r²SCAN run on YTaIr [Imma, no. 74] finished: Y 4d orbital occupancy per atom = 2.2, mean energy of the filled yttrium 4d states measured from the Fermi level = -2.09 eV, Ta 5d orbital occupancy per atom = 4.0, mean energy of the filled tantalum 5d states measured from the Fermi level = -2.20 eV, Ir 5d orbital occupancy per atom = 7.9, mean energy of the filled iridium 5d states measured from the Fermi level = -3.17 eV
r²SCAN run on YScAl2 [P4/mmm, no. 123] finished: Y 4d orbital occupancy per atom = 2.3, mean energy of the filled yttrium 4d states measured from the Fermi level = -2.13 eV, Sc 3d orbital occupancy per atom = 1.9, mean energy of the filled scandium 3d states measured from the Fermi level = -1.89 eV, Al 3p orbital occupancy per atom = 2.3, mean energy of the filled aluminum 3p states measured from the Fermi level = -2.53 eV
r²SCAN run on KNa4SbO5 [C2/m, no. 12] finished: O 2p orbital occupancy per atom = 5.2, DOS-weighted average of E − E_VBM over occupied O 2p states = -1.42 eV
r²SCAN+U run on V4O5F7 [P1, no. 1] finished: V 3d orbital occupancy per atom = 2.9, DOS-weighted average of E − E_VBM over occupied V 3d states = -3.78 eV, O 2p orbital occupancy per atom = 4.6, DOS-weighted average of E − E_VBM over occupied O 2p states = -3.42 eV, F 2p orbital occupancy per atom = 5.6, DOS-weighted average of E − E_VBM over occupied F 2p states = -4.88 eV
r²SCAN run on SrRhZn4 [Pmma] finished: Rh 4d orbital occupancy per atom = 9.0, mean energy of the filled rhodium 4d states measured from the Fermi level = -2.42 eV, Zn 3d orbital occupancy per atom = 10, mean energy of the filled zinc 3d states measured from the Fermi level = -7.31 eV
r²SCAN+U run on TiV3O9 [Cc] finished: Ti 3d orbital occupancy per atom = 1.8, DOS-weighted average of E − E_VBM over occupied Ti 3d states = -5.29 eV, V 3d orbital occupancy per atom = 2.9, DOS-weighted average of E − E_VBM over occupied V 3d states = -5.16 eV, O 2p orbital occupancy per atom = 4.8, DOS-weighted average of E − E_VBM over occupied O 2p states = -4.38 eV
r²SCAN run on Y6AuP2Se3 [C2/m] finished: Y 4d orbital occupancy per atom = 2.1, Au 5d orbital occupancy per atom = 9.5, mean energy of the filled gold 5d states measured from the Fermi level = -5.38 eV, P 3p orbital occupancy per atom = 4.0, mean energy of the filled phosphorus 3p states measured from the Fermi level = -3.21 eV, Se 4p orbital occupancy per atom = 4.7
r²SCAN+rVV10 run on Cs3TlSe3 [C2/m, no. 12] finished: Cs 5p orbital occupancy per atom = 6.0, DOS-weighted average of E − E_VBM over occupied Cs 5p states = -7.92 eV, Tl 6s orbital occupancy per atom = 1.2, DOS-weighted average of E − E_VBM over occupied Tl 6s states = -5.74 eV, Tl 6p orbital occupancy per atom = 1.6, Se 4p orbital occupancy per atom = 5.0
r²SCAN run on CuCo4InSe8 [F-43m] finished: Cu 3d orbital occupancy per atom = 9.7, DOS-weighted average of E − E_VBM over occupied Cu 3d states = -2.17 eV, Co 3d orbital occupancy per atom = 7.7, DOS-weighted average of E − E_VBM over occupied Co 3d states = -1.76 eV, In 5s orbital occupancy per atom = 1.0, DOS-weighted average of E − E_VBM over occupied In 5s states = -7.00 eV
r²SCAN+U run on ZnUF6 [C2/m] finished: Zn 3d orbital occupancy per atom = 9.9, DOS-weighted average of E − E_VBM over occupied Zn 3d states = -5.15 eV, U 6d orbital occupancy per atom = 1.1, DOS-weighted average of E − E_VBM over occupied U 6d states = -5.60 eV, U 5f orbital occupancy per atom = 2.6, DOS-weighted average of E − E_VBM over occupied U 5f states = -1.14 eV
r²SCAN+rVV10 run on KTlBr2 [P4/mmm, no. 123] finished: K 3p orbital occupancy per atom = 6.0, DOS-weighted average of E − E_VBM over occupied K 3p states = -13.06 eV, Tl 6s orbital occupancy per atom = 1.9, DOS-weighted average of E − E_VBM over occupied Tl 6s states = -4.00 eV, Tl 6p orbital occupancy per atom = 0.9, Br 4p orbital occupancy per atom = 5.6
r²SCAN run on Hf4C2SbAs [P-6m2, no. 187] finished: Hf 5d orbital occupancy per atom = 3.0, C 2p orbital occupancy per atom = 3.4, mean energy of the filled carbon 2p states measured from the Fermi level = -3.59 eV, Sb 5s orbital occupancy per atom = 1.5, mean energy of the filled antimony 5s states measured from the Fermi level = -10.11 eV, Sb 5p orbital occupancy per atom = 3.5
r²SCAN+rVV10 run on C11H8Fe2O7Te2 [P-1, no. 2] finished: O 2p orbital occupancy per atom = 4.4, DOS-weighted average of E − E_VBM over occupied O 2p states = -5.81 eV, Te 5s orbital occupancy per atom = 1.8, DOS-weighted average of E − E_VBM over occupied Te 5s states = -10.27 eV, Te 5p orbital occupancy per atom = 3.9, DOS-weighted average of E − E_VBM over occupied Te 5p states = -1.91 eV
r²SCAN run on YCu4Ge2 [P42/mnm, no. 136] finished: Y 4d orbital occupancy per atom = 2.3, mean energy of the filled yttrium 4d states measured from the Fermi level = -2.74 eV, Cu 3d orbital occupancy per atom = 9.7, mean energy of the filled copper 3d states measured from the Fermi level = -3.26 eV, Ge 4s orbital occupancy per atom = 1.4, mean energy of the filled germanium 4s states measured from the Fermi level = -9.14 eV
r²SCAN+rVV10 run on CoTa4Te4 [Pbam] finished: Co 3d orbital occupancy per atom = 7.7, mean energy of the filled cobalt 3d states measured from the Fermi level = -2.74 eV, Ta 5d orbital occupancy per atom = 4.1, mean energy of the filled tantalum 5d states measured from the Fermi level = -2.76 eV, Te 5s orbital occupancy per atom = 1.8, mean energy of the filled tellurium 5s states measured from the Fermi level = -11.53 eV
r²SCAN run on Ca5Ag4 [P21/c, no. 14] finished: Ag 4d orbital occupancy per atom = 9.9, mean energy of the filled silver 4d states measured from the Fermi level = -5.09 eV
r²SCAN+rVV10 run on KSr2YBr8 [P2/m, no. 10] finished: K 3p orbital occupancy per atom = 6.0, DOS-weighted average of E − E_VBM over occupied K 3p states = -11.48 eV, Y 4d orbital occupancy per atom = 1.6, Br 4p orbital occupancy per atom = 5.6, DOS-weighted average of E − E_VBM over occupied Br 4p states = -1.16 eV
r²SCAN run on LaNi5Si2 [Immm, no. 71] finished: La 5d orbital occupancy per atom = 2.4, mean energy of the filled lanthanum 5d states measured from the Fermi level = -2.82 eV, La 4f orbital occupancy per atom = 0.2, mean energy of the filled lanthanum 4f states measured from the Fermi level = -2.06 eV, Ni 3d orbital occupancy per atom = 8.9, mean energy of the filled nickel 3d states measured from the Fermi level = -2.18 eV
r²SCAN run on Ca2La2Rh [P4/mmm, no. 123] finished: La 5d orbital occupancy per atom = 2.3, mean energy of the filled lanthanum 5d states measured from the Fermi level = -1.49 eV, La 4f orbital occupancy per atom = 0.2, mean energy of the filled lanthanum 4f states measured from the Fermi level = -1.92 eV, Rh 4d orbital occupancy per atom = 8.4, mean energy of the filled rhodium 4d states measured from the Fermi level = -2.86 eV
r²SCAN run on Ba4Sm4Zn3PtO15 [P63mc, no. 186] finished: Pt 5d orbital occupancy per atom = 7.6, DOS-weighted average of E − E_VBM over occupied Pt 5d states = -3.61 eV, O 2p orbital occupancy per atom = 5.1, DOS-weighted average of E − E_VBM over occupied O 2p states = -2.29 eV
r²SCAN+rVV10 run on magnesium thiochromite [P-3m1, no. 164] finished: Cr 3d orbital occupancy per atom = 4.7, DOS-weighted average of E − E_VBM over occupied Cr 3d states = -2.66 eV, S 3p orbital occupancy per atom = 4.8, DOS-weighted average of E − E_VBM over occupied S 3p states = -3.65 eV
r²SCAN+rVV10 run on C6H18HgMnN4Sb2Se5 [P-1, no. 2] finished: N 2p orbital occupancy per atom = 3.9, DOS-weighted average of E − E_VBM over occupied N 2p states = -6.35 eV, H 1s orbital occupancy per atom = 0.6, DOS-weighted average of E − E_VBM over occupied H 1s states = -6.70 eV, Hg 5d orbital occupancy per atom = 10, DOS-weighted average of E − E_VBM over occupied Hg 5d states = -6.58 eV
r²SCAN+U run on RbBa2PuO6 [P21/c, no. 14] finished: Rb 4p orbital occupancy per atom = 5.9, DOS-weighted average of E − E_VBM over occupied Rb 4p states = -9.21 eV, Ba 5p orbital occupancy per atom = 5.9, DOS-weighted average of E − E_VBM over occupied Ba 5p states = -10.63 eV, Pu 6d orbital occupancy per atom = 1.7, DOS-weighted average of E − E_VBM over occupied Pu 6d states = -2.82 eV
r²SCAN+rVV10 run on Ba3AlO [Pm-3m, no. 221] finished: Ba 5p orbital occupancy per atom = 5.9, mean energy of the filled barium 5p states measured from the Fermi level = -13.92 eV, Al 3p orbital occupancy per atom = 3.2, mean energy of the filled aluminum 3p states measured from the Fermi level = -0.58 eV, O 2p orbital occupancy per atom = 5.3, mean energy of the filled oxygen 2p states measured from the Fermi level = -3.64 eV
r²SCAN run on K2PbCdF6 [P21/c, no. 14] finished: Cd 4d orbital occupancy per atom = 9.9, DOS-weighted average of E − E_VBM over occupied Cd 4d states = -5.96 eV, F 2p orbital occupancy per atom = 5.7, DOS-weighted average of E − E_VBM over occupied F 2p states = -2.74 eV
r²SCAN run on ScCoGe [P-62m] finished: Ge 4p orbital occupancy per atom = 3.4, mean energy of the filled germanium 4p states measured from the Fermi level = -2.97 eV
r²SCAN run on CoNi5Ir6 [Immm, no. 71] finished: Co 3d orbital occupancy per atom = 7.6, mean energy of the filled cobalt 3d states measured from the Fermi level = -3.42 eV, Ni 3d orbital occupancy per atom = 8.7, mean energy of the filled nickel 3d states measured from the Fermi level = -2.31 eV, Ir 5d orbital occupancy per atom = 8.0, mean energy of the filled iridium 5d states measured from the Fermi level = -3.60 eV
r²SCAN run on Ti2PdZn5 [I4/mmm, no. 139] finished: Ti 3d orbital occupancy per atom = 3.2, mean energy of the filled titanium 3d states measured from the Fermi level = -1.53 eV, Pd 4d orbital occupancy per atom = 9.6, mean energy of the filled palladium 4d states measured from the Fermi level = -3.38 eV, Zn 3d orbital occupancy per atom = 10, mean energy of the filled zinc 3d states measured from the Fermi level = -7.49 eV
r²SCAN+rVV10 run on C3H10I3NO3Pb [C2] finished: I 5p orbital occupancy per atom = 5.4, DOS-weighted average of E − E_VBM over occupied I 5p states = -1.26 eV
r²SCAN+rVV10 run on K2BaSbF [P4/mmm, no. 123] finished: K 3p orbital occupancy per atom = 6.0, DOS-weighted average of E − E_VBM over occupied K 3p states = -15.10 eV, Ba 5p orbital occupancy per atom = 6.0, DOS-weighted average of E − E_VBM over occupied Ba 5p states = -14.01 eV, Sb 5s orbital occupancy per atom = 1.8, DOS-weighted average of E − E_VBM over occupied Sb 5s states = -7.80 eV
r²SCAN+rVV10 run on Cs2AgHgCl6 [I4/mmm, no. 139] finished: Cl 3p orbital occupancy per atom = 5.6, DOS-weighted average of E − E_VBM over occupied Cl 3p states = -2.30 eV
r²SCAN run on Cd2InPaO6 [R3, no. 146] finished: Pa 6d orbital occupancy per atom = 1.7, DOS-weighted average of E − E_VBM over occupied Pa 6d states = -3.18 eV, Pa 5f orbital occupancy per atom = 1.5, DOS-weighted average of E − E_VBM over occupied Pa 5f states = -1.68 eV, O 2p orbital occupancy per atom = 4.9, DOS-weighted average of E − E_VBM over occupied O 2p states = -1.94 eV